Calculated properties

TASK predicts that BaPtSnGe2 (Fmm2) (remark: doubtful: the average over energy may be far from the value at the Fermi level itself, and can even change the other way) has a density of states within about 0.4 eV of the Fermi energy of 0.315 states/eV per atom.
DFT-HSE06 gives a neutral Rh vacancy in YRhAl5 (P4/mmm) (56-atom cell) (remark: doubtful) a density of states within about 0.4 eV of the Fermi energy of 0.218 states/eV per atom.
r2SCAN+rVV10 gives CdSn2S3 (I4/mmm) (I4/mmm order) a density of states within about 0.4 eV of the Fermi energy of 0.063 states/eV per atom.
OFR2 predicts that a neutral missing Pd atom in hexagonal Sc3Pd2In3 (P-62m, No. 189) (24-atom host supercell) has a density of states within about 0.4 eV of the Fermi energy of 0.631 states/eV per atom.
HSE12s predicts that Zr on the Sc site (8-fold site) in orthorhombic Sc3NiC4 (Immm, No. 71) (substitution level 1/12) has a density of states within about 0.4 eV of the Fermi energy of 0.177 states/eV per atom.
DFT-HSE06 gives Y substituting for Hf (13-fold site) in Hf4RhAu (P4/mmm) (1 in 16) a density of states within about 0.4 eV of the Fermi energy of 0.465 states/eV per atom.
DFT-PBEsol predicts that tetragonal Mg2HfZr3In6 (I4mm, No. 107) (at 4.5 GPa) has a density of states within about 0.4 eV of the Fermi energy of 0.528 states/eV per atom.
DFT-r2SCAN predicts that In on the Ga site in orthorhombic LaPd4Ga (Cmmm, No. 65) (substitution level 1/6) has a density of states within about 0.4 eV of the Fermi energy of 0.336 states/eV per atom.